{"formula": "tetragonal NiGa2Se4", "sg": "I-4", "xc": "PET-OMat-S (machine-learned potential)", "min. optical phonon freq. at Γ (imag. as negative) [cm^-1]": 65.99}
{"formula": "low quartz (silica)", "case": "B-F pair (B_Si–F_i)", "xc": "r2SCAN", "remark": "B_Si–F_i(-2) is lower with its parts further apart; B_Si–F_i can rearrange into a lower defect; F_i can rearrange into a lower defect", "association energy for B_Si⁻ + F_i⁻ → (B_Si-F_i)²⁻ (energy released on pairing) [eV]": -1.52}
{"formula": "Nb3B2", "sg": "P4/mbm", "xc": "r2SCAN", "electron–phonon mass-enhancement parameter λ": 0.21, "proportion of the total e-ph coupling strength λ carried by the three lowest-lying branches [%]": 11, "superconducting transition temperature [K]": 0.00, "superconducting critical temperature T_c (anisotropic calculation) [K]": 0.00, "renormalized Sommerfeld coefficient γ_0(1 + λ_ep) [mJ/(K² mol of formula units)]": 3.9, "sum of the spin-up and spin-down DOS at the Fermi energy [per eV per atom]": 0.27}
{"formula": "trigonal Ga7AlTeSe7", "sg": "P3m1", "case": "pressure: 4 GPa", "xc": "r²SCAN+D3(BJ)", "mean atomic volume [A^3/atom]": 23.0}
{"formula": "orthorhombic Nb14SnSb", "sg": "Cmmm", "xc": "r2SCAN", "mean Nb Bader volume [Å³]": 17.8, "mean Sn Bader volume [Å³]": 21.9, "mean Sb Bader volume [Å³]": 23.3}
{"formula": "tetragonal NiAgTe", "sg": "P4/nmm", "xc": "PBEsol", "min. optical phonon freq. at Γ (imag. as negative) [cm^-1]": 62.80, "basal-plane resistivity due to electron-phonon scattering at room temperature [μΩ·cm]": 32.12, "c-axis ρ_e-ph at room temperature [μΩ·cm]": 35.90, "electron-phonon coupling strength λ": 0.471, "conduction-electron mean free path at room temperature [nm]": 4.231}
{"formula": "triclinic RbHSeO3 (1 1 -2) surface", "sg": "P-1", "xc": "r2SCAN", "γ_surf [J/m²]": 0.20}
{"formula": "Ca2Ta2O7", "sg": "C2/m", "case": "at 300 K", "xc": "r2SCAN", "phonon frequency below which 50% of the heat is carried for a grain size of 100 nm [cm^-1]": 59, "phonon frequency below which 90% of the heat is carried for a grain size of 100 nm [cm^-1]": 261}
{"formula": "monoclinic ErPN2", "sg": "P21/m", "xc": "r2SCAN", "remark": "4f levels left out", "formation energy relative to the convex hull [meV/atom]": 120, "D_calc [g/cm³]": 6.64}
{"formula": "orthorhombic ordered Mg0.5Hg0.5Se", "sg": "Pmn21", "case": "conduction electrons", "xc": "r²SCAN + spin-orbit coupling", "Seebeck coefficient at 900 K and a carrier concentration of 1e+18 cm⁻³ [μV K⁻¹]": -379, "Seebeck coefficient at 900 K and a carrier concentration of 1e+19 cm⁻³ [μV K⁻¹]": -200, "Seebeck coefficient at 900 K and a carrier concentration of 1e+20 cm⁻³ [μV K⁻¹]": -73}
{"formula": "monoclinic CsUOBr4", "sg": "C2/m", "xc": "r²SCAN+rVV10 shifted to the HSE06 gap", "direct absorption onset at α = 1 μm⁻¹ [eV]": 3.87, "theoretical E_onset − E_g [eV]": 0.75, "direct absorption onset at α = 10 μm⁻¹ [eV]": 4.31, "direct absorption coefficient at 589 nm [per μm]": 0.00, "ideal solar cell efficiency η (thickness L = 0.5 μm, direct absorption) [%]": 0.3}
{"formula": "rhombohedral Zn2FeRh3O8", "sg": "R-3m", "xc": "r²SCAN + spin-orbit coupling", "Rh orbital moment for magnetization along [110] [μ_B]": 0.011}
{"formula": "Tl2Au2Se3S", "sg": "Amm2", "xc": "PBEsol", "mean atomic volume [A^3/atom]": 25.5}
{"formula": "CsScSe2", "sg": "R-3m", "xc": "SevenNet-l3i5 (machine-learned potential)", "min. optical phonon freq. at Γ (imag. as negative) [cm^-1]": 53.25}
{"formula": "triclinic LaNbO3(TeO3)", "sg": "P-1", "case": "conduction electrons", "xc": "r²SCAN + spin-orbit coupling", "remark": "The electrons are so heavy that they may hop rather than move in bands, which the calculation assumes", "maximum PF/τ at room temperature [×10¹⁰ W/(m K² s)]": 5.8, "maximum PF/τ at 600 K [×10¹⁰ W/(m K² s)]": 5.9, "maximum PF/τ at 900 K [×10¹⁰ W/(m K² s)]": 6.4}
{"formula": "monoclinic Ca2TiReO6", "sg": "P21/c", "xc": "HSE06", "mean atomic volume [A^3/atom]": 11.4}
{"formula": "rhombohedral Pb3Hg2SSe4", "sg": "R3m", "case": "with the lattice vectors of Cd3Hg2SSe4", "xc": "PET-OMAD-S (machine-learned potential)", "remark": "without LO-TO splitting", "highest phonon wavenumber at q = 0 (without LO–TO splitting) [cm^-1]": 257}
{"formula": "triclinic Ba3SrW2O6F8", "sg": "P1", "xc": "PET-OMat-S (machine-learned potential)", "mean atomic volume [A^3/atom]": 16.2}
{"formula": "triclinic Li6Ni2O7", "sg": "P-1", "xc": "r²SCAN+U", "ΔE(VB1–VB2) [eV]": 0.23}
{"formula": "rhombohedral Cs2MgC2O6", "sg": "R-3m", "xc": "r2SCAN", "D_calc [g/cm³]": 3.955, "average nearest-neighbour interatomic distance [Å]": 1.669, "a-axis length [Å]": 5.261, "lattice parameter c [Å]": 21.55, "mean bond length between the Cs site and its 6 nearest neighbours [Å]": 2.943}
{"formula": "Ti3MnCu2Al3", "sg": "P-62m", "xc": "r2SCAN", "unscreened Drude plasma frequency ħω_p [eV]": 2.96, "lowest bare plasma energy over all polarisations [eV]": 2.52, "ħω of the lowest plasmon [eV]": 16.09, "plasmonic figure of merit −ε′/ε″ at 633 nm": 0.10, "opaque-surface solar absorptance α_sol [%]": 43, "daylight transmittance of a 10 nm film [%]": 19}
{"formula": "monoclinic Zr4Cu2S", "sg": "C2/m", "xc": "r2SCAN", "ρλ product along the least favorable axis [×10⁻¹⁶ Ω m²]": 28.5}
{"formula": "tetragonal HfTaFe", "sg": "I4mm", "xc": "r2SCAN", "Ta quadrupolar coupling constant C_Q (absolute value) [MHz]": 884, "highest zero-field quadrupole resonance frequency of the Ta nuclei [MHz]": 189, "principal component of the electric field gradient at the iron site [×10²¹ V/m²]": -1.18, "electric field gradient asymmetry η at the iron nucleus": 0.00}
{"formula": "hexagonal Hf6RhSe2", "sg": "P-62m", "xc": "r2SCAN", "hyperbolic bandwidth [eV]": 0.00, "average imaginary part of the interband relative permittivity (800–2500 nm)": 40}